- Mg<sub>3</sub>Y<sub>3</sub>Ir<sub>2</sub>Al (P31m, #157), Ag at the Ir position (Ag<sub>Ir</sub>), 1 in 6: vdW-DF3-opt2 density of states within about 0.4 eV of the Fermi energy 0.641 states/eV per atom
- C<sub>10</sub>H<sub>16</sub>N<sub>4</sub>O<sub>7</sub>Zn (P-1, #2): r²SCAN+rVV10 number of electrons in occupied 2p states per C atom 2.4, centroid of the occupied C 2p PDOS (E<sub>VBM</sub> = 0) -4.72 eV, number of electrons in occupied 2p states per O atom 4.8, centroid of the occupied O 2p PDOS (E<sub>VBM</sub> = 0) -2.67 eV
- Ba<sub>4</sub>CaCu<sub>2</sub>Fe<sub>4</sub>F<sub>28</sub> (C2, #5): r²SCAN+U elastic stiffness C44 8.6 GPa, elastic stiffness C55 19.1 GPa, elastic stiffness C66 21.0 GPa, elastic stiffness C15 0.5 GPa, elastic stiffness C25 -1.9 GPa, elastic stiffness C35 -3.8 GPa
- Ba<sub>2</sub>La<sub>4</sub>As<sub>3</sub>O<sub>2</sub> (I4/mmm, #139): r²SCAN+rVV10 (remark: metallic, and in good metals electrons carry most of the heat) ratio of bulk modulus to shear modulus 2.03, compressional wave velocity 4.14 km s⁻¹, speed of sound (transverse waves) 2.26 km s⁻¹, average elastic wave velocity v<sub>m</sub> 2.52 km s⁻¹, Debye temperature (Θ<sub>D</sub>) 249 K, theoretical minimum κ<sub>L</sub> 0.53 W/(m K)
- YCo<sub>2</sub>Al (Pmma, #51): DFT (r2SCAN) free-carrier plasma energy without interband screening 3.19 eV, unscreened plasma energy (minimum over polarisation directions) 2.33 eV, lowest-energy plasmon 14.54 eV, solar-weighted absorptance of an optically thick sample 41 %, daylight transmittance of a 10 nm film 22 %, width of the hyperbolic region 0.00 eV
- SiO2 (C2): rSCAN theoretical E<sub>g</sub> 6.37 eV; vs measured: SiO2 (phase not stated): band gap = 9.0 eV (indirect)
- C<sub>16</sub>H<sub>16</sub>CuN<sub>2</sub>O<sub>5</sub> (P-1, #2): r²SCAN+rVV10 bulk modulus B<sub>0</sub> 15 GPa
- Mn2PdF6 (Cm): r²SCANh ΔE<sub>f</sub> -2.50 eV atom⁻¹